DFT results

When NiZrMg14 (P-6m2) is calculated with r²SCAN, the principal component of the electric field gradient at the zirconium site is 2.83 ×10²¹ V/m², the electric field gradient asymmetry η at the zirconium nucleus is 0.00, the abs(C_Q) for Zr is 12.0 MHz, the highest NQR transition frequency for Zr is 3.61 MHz, the principal component of the electric field gradient at the nickel site is -0.76 ×10²¹ V/m² and the electric field gradient asymmetry η at the nickel nucleus is 0.00. When hexagonal PdTe is calculated with r²SCAN, the mean coefficient of linear thermal expansion at 100 K is 12.5 10⁻⁶/K, the mean coefficient of linear thermal expansion at 200 K is 14.5 10⁻⁶/K, the mean coefficient of linear thermal expansion at room temperature is 15.0 10⁻⁶/K, the mean coefficient of linear thermal expansion at 400 K is 15.2 10⁻⁶/K, the mean coefficient of linear thermal expansion at 500 K is 15.3 10⁻⁶/K and the mean coefficient of linear thermal expansion at 700 K is 15.4 10⁻⁶/K. When GaCu8Ge2 (Immm) is calculated with r²SCAN, the ΔE_f is 0.0 eV/atom. When sillenite-type AlBi12O20 is calculated with r²SCAN, the unscreened Drude plasma frequency ħω_p is 1.03 eV, the lowest-energy plasmon is 0.57 eV, the photon-energy span of the clear window above the plasmon is 0.00 eV, the solar-weighted absorptance of an optically thick sample is 83 %, the visible light transmittance of a 10 nm film is 91 % and the mean ε2 over 800–2500 nm (interband only, no Drude term) is 0.71. When SnSrN2 (P2_12_12_1) is calculated with r²SCAN, the average volume per atom is 17 Å^3/atom. We ran r²SCAN on Ba2HfOS3 (Immm) and found that its single-crystal elastic constant C44 is 31.1 GPa, its single-crystal elastic constant C55 is 16.5 GPa and its single-crystal elastic constant C66 is 50.6 GPa. We ran PBE0 on cubic spinel In2CdO4 (+1% strain along the [001] axis, no transverse cell relaxation) and found that its calculated lowest direct band-gap energy E_dir is 3.272 eV, its energy difference ΔE with respect to the unstrained lattice is 0.833 meV/atom and its uniaxial stress (+ tensile, − compressive) is 1.924 GPa. We ran GGA-PBEsol on ZnCd3Mg2O6 (P2/m) (-1.5% strain along the [010] axis, no transverse cell relaxation) (remark: doubtful: the gap is so narrow that the bands may be inverted) and found that its hole effective mass (harmonic mean over directions) is 0.751 mₑ. We ran HSE on a 2H-InAgO2(10-10) slab (outermost layer AgO2, subsurface 2 In, from the bulk band edges) and found that its surface ionization potential is 6.5 eV. We ran r²SCAN on SnHf3 (P6_3/mmc) and found that its width of the photon-energy range with hyperbolic dispersion is 0.00 eV and its mean ε2 over 800–2500 nm (interband only, no Drude term) is 42. When WYN3 (C2/c) is calculated with r²SCAN + SOC, the hole-band spin splitting is 0.00 meV, the valence-band spin-splitting strength α_v is 0.00 eV Å, the conduction-band spin splitting is 0.00 meV and the CB spin-splitting coefficient α is 0.00 eV Å. When VO2(M1) (P21/c) is calculated with GW (G0W0 from HSE06), the calculated E_g (direct) is 1.95 eV, the calculated electronic band gap E_g with SOC included is 1.72 eV, the abs(E_VBM↑ − E_VBM↓) is 0.80 eV, the magnitude of the conduction-band-edge exchange splitting is 0.72 eV, the spectral weight of the quasiparticle peak at the VBM is 0.73 and the quasiparticle weight at the conduction band minimum is 0.74. Experimentally, it has a band gap of 0.7 eV (monoclinic, low-temperature semiconducting phase). When amorphous Si15Se69.7S15.3 is calculated with a learned potential, the mass per unit volume is 3.326 g/cm^3, the number density n is 31.217 atoms/nm³ and the average coordination number is 2.303. When Ca2LaGaCu2Se6 (Pm) is calculated with SevenNet-l3i5 (machine-learned potential) (remark: without LO-TO splitting), the top zone-centre optical mode is 190 1/cm. When Pb3HgSe2Te2 (Cmmm) is calculated with r²SCAN, the average volume per atom is 31 Å^3/atom. When Zn(Mg) in zinc-blende MgS (in the growth regime where the defect forms most readily) is calculated with r²SCAN with HSE06 band edges, the defect formation energy with E_F halfway between the VBM and CBM is 0.14 eV. We ran PET-OMat-S (machine-learned potential) on Co2Ni3Pt3Al4 (Pm) (1 + 1 superlattice) and found that its compression modulus is 168 GPa. We ran r²SCAN+rVV10 with HSE06 band edges on Sn(As) in As2SeS2 (P2_1/c) (4e site, x = 0.29, y = 0.67, z = 0.98, in the growth limit that most favours the defect) and found that its defect formation energy with E_F halfway between the VBM and CBM is 0.99 eV. When IrFrCl6 (R-3m) is calculated with r²SCAN+rVV10, the nearest-neighbour bond length d(Ir–Cl) is 2.30 angstrom and the nearest-neighbour bond length d(Fr–Cl) is 3.75 angstrom. We ran r²SCAN+U on NiNa4TeO6 (P-1) and found that its modulus of rigidity is 56.9 GPa, its E is 140 GPa, its negative ratio of transverse to axial strain is 0.23, its theoretical density is 4.54 g/cm^3, its bulk modulus is 84.4 GPa and its universal anisotropy is 0.35. When Cu on C's site in Si2(CN2)N2 (Aea2) (in equilibrium with the phases into which the crystal would decompose) is calculated with r²SCAN with HSE06 band edges, the defect formation energy with E_F halfway between the VBM and CBM is 4.93 eV. We ran HSE on Ag3BaF12 (R-3c) and found that its calculated band gap in one spin channel is 3.98 eV. When TeSe2 (C2) (absolute temperature 300 K) is calculated with r²SCAN+rVV10, the median group velocity of heat-carrying phonons along the direction of highest thermal conductivity is 1.6 km s⁻¹ and the median τ of heat-carrying phonons along the κ_max direction is 11 ps. When PtNi2S4 (Imma) is calculated with r²SCAN, the Fermi-level density of states is 0.34 per eV per atom. When Ga3In2Zn2 (C2/m) is calculated with r²SCAN, the ε″ (interband, 0.5 eV) is 165, the ε″ (interband, 0.75 eV) is 123, the ε″ (interband, 1 eV) is 85, the ε″ (interband, 1.25 eV) is 59, the ε″ (interband, 1.5 eV) is 43 and the ε″ (interband, 2 eV) is 23. When amorphous La0.71Ti0.15Y0.14O1.575 is calculated with r²SCAN+rVV10 (remark: a learned potential made the glass), the mass per unit volume is 5.79 g/cm^3. When a neutral vanadium antisite on the niobium site in WVNb2 (P4/mmm) (32-atom cell, chemical potentials of the pure elements) is calculated with HSE (remark: not the ground state; doubtful: it includes the strain energy of another functional's geometry), the E_f is 0.2 eV. We ran MACE-MPA-0 (machine-learned potential) on CdMn8Ta3 (P3m1) and found that its single-crystal elastic constant C44 is 60.30 GPa, its Hill-averaged Poisson ratio is 0.349, its longitudinal sound velocity v_l (polycrystalline) is 4.984 km s⁻¹, its aggregate shear-wave velocity V_S is 2.399 km s⁻¹ and its Debye characteristic temperature from elastic data is 339.3 K. We ran r²SCAN+rVV10 shifted to the HSE06 gap on AuAlTe2 (Cc) and found that its calculated excess of the optical onset over the energy gap is 0.74 eV, its threshold energy for direct absorption of 10 per micrometer is 2.78 eV, its α_dir(589 nm) is 0.22 per μm and its ideal PCE at 0.5 μm absorber thickness (direct transitions only) is 11.7 %. When SnGeS2 (Pmc21) (at 600 K) is calculated with r²SCAN+rVV10, the median group velocity v_g of the heat carriers in the most thermally resistive direction is 1.6 km s⁻¹ and the median relaxation time τ of the heat carriers in the most thermally resistive direction is 7.5 ps. We ran vdW-DF2 on SiGeN2 (Pmn2_1) and found that its average volume per atom is 15 Å^3/atom. When Y3Rh9Sn3Si2 (P-62m) is calculated with HSE06 + SOC, the Seebeck coefficient along a at zero doping and T = 300 K is 6 μV/K, the Seebeck coefficient along a at zero doping and T = 600 K is 5 μV/K, the Seebeck coefficient along a at zero doping and T = 900 K is 6 μV/K, the undoped c-axis Seebeck coefficient at room temperature is -8 μV/K, the undoped c-axis Seebeck coefficient at 600 K is -13 μV/K and the undoped c-axis Seebeck coefficient at 900 K is -16 μV/K.